r2SCAN predicts that Cd4MnS4Se in I-4 (spins ferromagnetic) has an orientationally averaged effective hole mass (harmonic average) of 0.336 mₑ and a maximum local spin moment of 4.374 μ_B. r²SCAN+rVV10 gives Pnma YF3(010) covered by P-4m2 CdZnTe2(100) [zincblende (110)] a work of separation (WoS) of 0.32 J/m2, a shortest film–substrate distance of 2.59 Å and an interface dipole (ID) of 0.09 eV.